- hexagonal VMoP2 in P6_3/mmc: r2SCAN cell volume V (8 atoms) 110.6 Å³
- orthorhombic CuScO2 in Fdd2: PBEsol unit cell volume 521.8 Å³, number of formula units Z 8
- cubic CuZr2S4 in Fd-3m: r2SCAN cell volume V 1126 Å³, number of formula units Z 8
- hexagonal GaBNP in P-6m2: PET-OMAD-S+D3(BJ) (machine-learned potential) cell volume 56.50 Å³, number of atoms in the cell 4
- orthorhombic Na2SeO4 in Fddd: r2SCAN cell volume (Z = 8) 771.1 Å³, volume per atom 13.77 Å³
- hexagonal Ta4AuC2As in P-6m2: PET-OMat-S (machine-learned potential) unit-cell volume 117.5 Å³, number of atoms in the cell 8
- rhombohedral KLiTa2O6 in R3: SevenNet-l3i5+D3(BJ) (machine-learned potential) unit cell volume (hexagonal axes, 30 atoms) 371.5 Å³, volume per atom 12.38 Å³
- orthorhombic SnPbGeSiO8 in Pmmm: PBEsol conventional cell volume 131.4 Å³, number of formula units Z 1, volume per atom 10.95 Å³
- Sn3CGe2 in P-4m2: r2SCAN unit cell volume (12 atoms) 288.8 Å³, volume per atom 24.06 Å³
- YCoC2 in Amm2: LDA unit-cell volume 90.96 Å³, number of formula units Z 2
- Ag4Sn2Se5 in R-3m: r2SCAN+rVV10 unit cell volume (hexagonal axes) 818.4 Å³, number of atoms in the cell 33
- Li9Pt2Ir8Te20 in P-3m1: r2SCAN+rVV10 unit cell volume 852.5 Å³, number of atoms in the cell 39, volume per atom 21.86 Å³
- monoclinic VMo2S4 in C2/m: MACE-MPA-0 (machine-learned potential) (remark: not the ground state) cell volume V 223.3 Å³, number of formula units Z 2
- Ga3PTe3 in Pc: r2SCAN cell volume V (14 atoms) 387.7 Å³
- monoclinic Sr3PdAg3 in C2/m: r2SCAN unit cell volume 805.8 Å³, number of formula units Z 4, volume per atom 28.78 Å³
- trigonal TiMoC in P3m1: LDA unit cell volume (3 atoms) 36.27 Å³
- trigonal SnSi3C4 in P3m1: PBEsol unit cell volume 93.58 Å³, number of formula units Z 1, volume per atom 11.70 Å³
- FePd2Pt in P4/mmm: r2SCAN conventional cell volume 57.92 Å³, number of atoms in the cell 4
- C54 TiGe2: PBEsol unit cell volume (24 atoms) 371.8 Å³, volume per atom 15.49 Å³
- Cs2BaCaCl6 in Fm-3m: r2SCAN0 volume of the conventional unit cell 1467 Å³, number of formula units Z 4
- orthorhombic Sn4Si5Ge in Imm2: GFN1-xTB (tight binding) volume of the conventional unit cell 522.4 Å³, number of atoms in the cell 20
- orthorhombic ZrIr2In in Pmmm: HSE06 conventional cell volume (4 atoms) 68.38 Å³
- TlBa6Ru4NbO18 in P-3m1: r2SCAN+rVV10 unit cell volume 447.9 Å³, number of atoms in the cell 30
- cubic Sr2TlTaO6 in Fm-3m: BEEF-vdW volume of the conventional unit cell (40 atoms) 598.8 Å³, volume per atom 14.97 Å³
- rhombohedral SrMgSn2O6 in R3: r2SCAN+rVV10 conventional cell volume (hexagonal axes) 370.5 Å³, number of formula units Z 3
- orthorhombic SiTe in Cmc2_1: r2SCAN volume of the unit cell 240.2 Å³, number of formula units Z 4
- monoclinic FeVO4 in C2/m: r2SCAN+U volume of the conventional unit cell 279.8 Å³, number of atoms in the cell 24
- monoclinic ZrSnSSe3 in Cm: PET-MAD-S 1.6+D3(BJ) (machine-learned potential) unit cell volume (24 atoms) 609.9 Å³
- rhombohedral TlAsTe2 in R3m: r2SCAN+rVV10 unit cell volume (hexagonal axes) 364.9 Å³, number of atoms in the cell 12
- rhombohedral K2CrSbF6 in R-3m: r2SCAN+U volume of the conventional unit cell (hexagonal axes) 2183 Å³, number of formula units Z 12
- orthorhombic NbMo in Cmmm: LDA unit cell volume 64.18 Å³, number of formula units Z 2
- tetragonal TaCo3 in I4/mmm: EAM (force field) volume of the conventional unit cell 197.7 Å³, number of atoms in the cell 16